First-principles data

Within r2SCAN+D4, monoclinic BaSiP2O8 [No. 12] is found to have a lowest optical phonon frequency at Γ (imaginary shown as negative) of 90.40 cm-1, a direction-averaged optical dielectric constant of 2.738 and a static refractive index n(0) averaged over directions of 1.655.
Mg2Y2LuIn [P-3m1] (-1.5% biaxial strain in the (0001) plane) was studied in DFT-HSE06, where its lowest optical phonon frequency at Γ (imaginary shown as negative) equals 81.04 cm-1.
skippenite (Bi2Se2Te) (+1.5% biaxial strain in (0001), no Poisson relaxation) was studied in r2SCAN+D3(BJ), where its lowest optical phonon frequency at Γ (imaginary shown as negative) equals 40.26 cm-1.
HgZn3S2Te2 [R3m] was studied in PET-OMAD-S+D3(BJ) (machine-learned potential), where its lowest optical phonon frequency at Γ (imaginary shown as negative) equals 15.30 cm-1.
tetragonal BSi2As [No. 122] (P = 3 GPa) was studied in DFT-HSE06, where its lowest optical phonon frequency at Γ (imaginary shown as negative) equals 155.6 cm-1.
Within HSE12, cubic KNa2P [No. 225] is found to have a lowest optical phonon frequency at Γ (imaginary shown as negative) of 133.2 cm-1.
Within DFT-PBEsol, monoclinic Co2Pt4CuAl [No. 8] is found to have a lowest optical phonon frequency at Γ (imaginary shown as negative) of 55.71 cm-1.
Within DFT-PBEsol, HZO [No. 59] (under +2.25% shear between [010] and [100]) is found to have a lowest optical phonon frequency at Γ (imaginary shown as negative) of 36.81 cm-1, a κ_l,avg (300 K) of 3.336 W/m-K and a mean phonon thermal conductivity κ_ph at 300 K, excluding phonon-isotope scattering of 3.340 W/m-K.
Within DFT-HSE06, orthorhombic Nb2PtAl3 [No. 65] is found to have a lowest optical phonon frequency at Γ (imaginary shown as negative) of 65.13 cm-1.
In5As3SO2 [Pmm2] (+1.6% uniaxial strain along [100], other dimensions held) was studied in DFT-PBEsol, where its lowest optical phonon frequency at Γ (imaginary shown as negative) equals -26.51 cm-1.
Within PET-OMat-S+D3(BJ) (machine-learned potential), orthorhombic AuS2Cl [No. 20] is found to have a lowest optical phonon frequency at Γ (imaginary shown as negative) of 52.73 cm-1.
Within PET-OMat-S (machine-learned potential), tetragonal SrCuSn2Si [No. 107] is found to have a lowest optical phonon frequency at Γ (imaginary shown as negative) of 80.24 cm-1.